Calculated properties

## TiMnCo4Sn2 (No. 129)
DFT-r2SCAN results
remark: another spin order may be lower
magnetic moment: 7.02 μB/formula unit

## InGe3As3Se (No. 22)
DFT-HSE06 results
magnetic moment: 0.00 μB/formula unit

## Ti2Sn (No. 140)
DFT-PBEsol results
magnetic moment: 0.00 μB/formula unit

## SrCo3Ni6As5 (No. 194)
DFT-PBE results
magnetic moment: 0.00 μB/formula unit

## MnTiVTe4 (No. 8)
DFT-r2SCAN results
remark: not the ground state
magnetic moment: 5.68 μB/formula unit

## BaSrCu2Cr2As4 (C222)
DFT-PBEsol results
remark: another spin order may be lower
magnetic moment: 5.94 μB/formula unit

## Co2B (No. 140)
r2SCANh results
magnetic moment: 2.9 μB/formula unit

## MnSn2 (No. 140)
DFT-r2SCAN results
remark: other calculations of this phase find no net moment
magnetic moment: 2.69 μB/formula unit

## FePb (No. 191)
DFT-PBEsol results
remark: another spin order may be lower
magnetic moment: 2.22 μB/formula unit

## LiNiScV2O8 (Cm)
r2SCAN+U results
magnetic moment: 0.00 μB/formula unit

## FeRhGe (No. 189)
LAK results
magnetic moment: 3.06 μB/formula unit

## KSc27As24Te6 (P31m)
r2SCAN+rVV10 results
magnetic moment: 0.00 μB/formula unit

## Sr2TiRuO6 (P4/mmm)
DFT (LDA) results
remark: doubtful
magnetic moment: 0.00 μB/formula unit

## CoIBr (Cc)
DFT-r2SCAN results
magnetic moment: 0.00 μB/formula unit

## KRh8Ga6Bi2 (No. 123)
DFT-r2SCAN results
magnetic moment: 0.00 μB/formula unit

## BaMn3Se4 (Cmc21)
DFT-r2SCAN results
magnetic moment: 0.00 μB/formula unit

## layered perovskite Sr2RuO4
revPBE results
magnetic moment: 0.36 μB/formula unit

## BaCu2S2 (No. 62)
DFT-r2SCAN results
magnetic moment: 0.00 μB/formula unit

## ZrGeO4 (No. 141)
DFT-HSE06 results
magnetic moment: 0.00 μB/formula unit

## Dy2RhHg (Fm-3m)
DFT-r2SCAN results
remark: 4f moments left out
magnetic moment: 0.00 μB/formula unit

## Cu3SnO4 (No. 2)
r2SCAN+rVV10 results
remark: the magnetic order is undecided
magnetic moment: 1.00 μB/formula unit

## CaLaCuO4 (No. 107)
DFT-r2SCAN results
magnetic moment: 0.00 μB/formula unit

## K3AsS3 (No. 198)
r2SCAN+rVV10 results
magnetic moment: 0.00 μB/formula unit

## Hf6FeSb2 (P-62m)
DFT-r2SCAN results
remark: the magnetic order is undecided
magnetic moment: 1.49 μB/formula unit

## V5InC2 (No. 71)
DFT-r2SCAN results
magnetic moment: 0.00 μB/formula unit

## Co4Pt4Ni (No. 139)
DFT-HSE06 results
magnetic moment: 10.4 μB/formula unit

## UO2Br (No. 63)
TASK results
remark: other calculations of this phase find no net moment
magnetic moment: 1.0 μB/formula unit

## Nb2RuMo2Te4 (No. 83)
DFT-r2SCAN results
remark: the magnetic order is undecided
magnetic moment: 0.52 μB/formula unit

## Fe3Co3Pt2 (Pmm2)
DFT-r2SCAN results
remark: another spin order may be lower
magnetic moment: 15.25 μB/formula unit

## Sc4NiSb4 (No. 71)
DFT-r2SCAN results
magnetic moment: 0.00 μB/formula unit

## Co3GeSi2 (P212121)
DFT-r2SCAN results
magnetic moment: 0.00 μB/formula unit

## Bi2RuCoO6 (C2/m)
DFT-HSE06 results
remark: another spin order may be lower
magnetic moment: 2.05 μB/formula unit